Calculated properties

With r²SCAN+rVV10, we obtain for LiSr4CuO4(CO3)2 (space group Amm2) a unit cell volume of 453.6 Å³ and a number of atoms in the cell of 36.
With SevenNet-l3i5 (machine-learned potential), we obtain for La3CeCo2Ni2N2 (space group Fmmm) a unit cell volume of 746.6 Å³, a number of formula units Z of 4 and a volume per atom of 18.66 Å³.
With DFT (LDA), we obtain for CdZnSe2 (space group P3m1) a conventional cell volume of 96.56 Å³ and a number of formula units Z of 1.
With DFT-r2SCAN, we obtain for Mg6STe5 (space group C2/m) a volume of the unit cell of 594.5 Å³, a number of formula units Z of 2 and a volume per atom of 24.77 Å³.
With DFT-HSE06, we obtain for Sc2AlN3 (space group I4/mmm) a volume of the unit cell (12 atoms) of 125.7 Å³ and a volume per atom of 10.47 Å³.
With DFT-PBE, we obtain for Sm2Co3Zn9 (space group Cmcm) a unit cell volume (Z = 4) of 901.6 Å³.
Calculations on K2PtS (space group Cmcm) with DFT-r2SCAN yield a volume of the unit cell (Z = 4) of 393.9 Å³.
With r²SCAN+rVV10, we obtain for Li6GeSi (space group P21/m) a unit cell volume of 236.5 Å³ and a number of atoms in the cell of 16.
With Stillinger-Weber (force field), we obtain for CdHg4Se3Te2 (space group Imm2) a cell volume V of 605.3 Å³ and a number of formula units Z of 2.
With DFT-PBEsol, we obtain for ScTiCu (space group P4/nmm) a cell volume (6 atoms) of 100.8 Å³.
Calculations on DyMn2Co3 (space group P63mc) with DFT-r2SCAN yield a cell volume V of 174.8 Å³ and a number of atoms in the cell of 12.
With DFT-r2SCAN, we obtain for CuInGa3 (space group P21/m) a conventional cell volume (Z = 2) of 177.8 Å³ and a volume per atom of 17.78 Å³.
With DFT-PBEsol, we obtain for BeCu2SnSe4 (space group I-4) a unit-cell volume (16 atoms) of 337.4 Å³.
Calculations on Pb2GeS2Se (space group P3m1) with PET-OMAD-S (machine-learned potential) yield a volume of the unit cell (Z = 1) of 145.6 Å³.
Calculations on HfGaAlTl (space group F222) with DFT-PBEsol yield a unit-cell volume (Z = 4) of 298.7 Å³.
Calculations on YAu3B2 (space group P6/mmm) with DFT-r2SCAN yield a unit cell volume (6 atoms) of 92.96 Å³ and a volume per atom of 15.49 Å³.
Calculations on Ta3Al2C (space group P4132) with DFT-r2SCAN yield a unit cell volume (Z = 4) of 351.6 Å³.
With DFT (LDA), we obtain for Ge4SSeTe2 (space group P1) a conventional cell volume (16 atoms) of 365.1 Å³.
With DFT (LDA), we obtain for WPtGe (space group P4/nmm) a volume of the unit cell of 94.08 Å³ and a number of formula units Z of 2.
Calculations on MnRh6Sn (space group P4/mmm) with DFT-r2SCAN yield a volume of the conventional unit cell of 115.0 Å³, a number of atoms in the cell of 8 and a volume per atom of 14.38 Å³.
Calculations on Rh4CoAl5 (space group P4/mmm) with r²SCAN+rVV10 yield a unit-cell volume (10 atoms) of 127.7 Å³.
Calculations on TiVO4 (space group Pc) with PET-OMat-S (machine-learned potential) yield a unit cell volume of 126.6 Å³, a number of formula units Z of 2 and a volume per atom of 10.55 Å³.
With r²SCAN+rVV10, we obtain for oxygen monofluoride (space group C2) a unit cell volume of 108.5 Å³, a number of formula units Z of 4 and a volume per atom of 13.56 Å³.
With DFT-HSE06, we obtain for Mg17Co3O20 (space group I4/m) a volume of the conventional unit cell (160 atoms) of 1491 Å³.